DFT results

| compound | symmetry | method | result |
|---|---|---|---|
| orthorhombic Sr$_4$AlRuO$_8$ | Cmmm | r2SCAN and HSE06 | ε$_s$ 17.3 |
| InNi4 | Immm | PBEsol+DMFT | largest screened d-shell local moment in the paramagnetic phase 0.381 Bohr magnetons; largest instantaneous d-shell magnetic moment 1.041 Bohr magnetons; m*/m$_{band}$ 2.254 |
| YScAl2N4 | P4mm | r2SCAN+D3(BJ)-ATM | frequency of the lowest Γ-point optical mode (negative values denote imaginary frequencies) -230.0 1/cm |
| tetragonal LaNiIrAs$_2$ | P4/nmm | r2SCAN | maximum ρλ over the transport axes 41.5 ×10⁻¹⁶ Ω m² |